First-principles data

| Formula | Space group | Method | Remark | Result |
|---|---|---|---|---|
| BaHgZn2 | R3m | r²SCAN+SOC | - | volume of the unit cell (hexagonal axes, 12 atoms) 316.3 Å³ |
| HgB2C8As8 | P-3m1 | rVV10 | - | unit cell volume 499.8 Å³; number of atoms in the cell 19 |
| AuRu2Y3 | P4/mmm | r²SCAN+rVV10 | - | volume of the conventional unit cell (Z = 1) 122.5 Å³ |
| 2H-MoS2 | P63/mmc | rev-vdW-DF2 | - | unit cell volume 107.7 Å³; number of atoms in the cell 6 |
| GaHfNbO6 | I-4 | hybrid DFT (HSE06) | - | volume of the conventional unit cell (72 atoms) 822.2 Å³ |
| Hf3N | P6322 | r²SCAN+rVV10 | - | cell volume (Z = 2) 137.8 Å³ |
| Pb3S3Sn2Te2 | R3m | DFT (PBEsol) | - | volume of the unit cell (hexagonal axes, 30 atoms) 829.9 Å³ |
| C3N4Ti8 | I4/mmm | DFT (r2SCAN) | - | volume of the unit cell (Z = 2) 310.5 Å³ |
| Rh5Cd | P4/mmm | hybrid DFT (HSE06) | - | cell volume V 86.23 Å³; number of atoms in the cell 6; volume per atom 14.37 Å³ |
| AlGaN2 | P3m1 | PBE+D3(BJ) | - | conventional cell volume 44.14 Å³; number of formula units Z 1 |
| In2O6PbSn | R-3 | DFT (PBEsol) | - | cell volume V (hexagonal axes) 472.6 Å³; number of atoms in the cell 30 |
| CaCrMg2Se4 | Fmmm | MACE-MPA-0 (machine-learned potential) | not the ground state | unit cell volume (Z = 4) 699.1 Å³ |
| BaBiCaCdP | Cmc21 | hybrid DFT (HSE06) | - | unit cell volume 616.2 Å³; number of atoms in the cell 20 |
| GeO8Zr3 | I-42m | DFT (r2SCAN) | - | cell volume V 264.0 Å³; number of formula units Z 2 |
| wurtzite CdTe | P63mc | DFT (PBE) | - | volume of the conventional unit cell (4 atoms) 145.1 Å³ |
| C2Cs2MgO6 | R-3m | DFT (r2SCAN) | - | cell volume (hexagonal axes, 33 atoms) 523.4 Å³ |
| CdCuSi2P4 | I-4 | DFT (PBEsol) | - | unit cell volume 306.4 Å³; number of atoms in the cell 16; volume per atom 19.15 Å³ |
| CGeSn2 | R3m | PET-OMAD-S (machine-learned potential) | - | unit cell volume (hexagonal axes, 12 atoms) 259.4 Å³; volume per atom 21.62 Å³ |
| Bi4Br2O9Te2 | P4mm | r²SCAN+rVV10 | - | unit-cell volume (17 atoms) 282.4 Å³ |
| ordered Ga0.5Al0.5Sb | P2/m | PET-OMat-S (machine-learned potential) | - | cell volume (8 atoms) 245.0 Å³ |
| Rh2Cm2O7 | Fd-3m | DFT (r2SCAN) | - | volume of the conventional unit cell (88 atoms) 1090 Å³ |
| As6Co14CsFe6 | P-3m1 | DFT (r2SCAN) | - | volume of the conventional unit cell (Z = 1) 378.3 Å³; volume per atom 14.01 Å³ |
| BaLa | Cmmm | DFT (r2SCAN) | - | unit cell volume (Z = 2) 191.1 Å³ |
| trigonal Se | - | MACE-MPA-0+D3(BJ) (machine-learned potential) | doubtful: it relaxed to a cell whose proportions differ from the given one's by over 8% | volume of the unit cell 86.17 Å³; number of atoms in the cell 3 |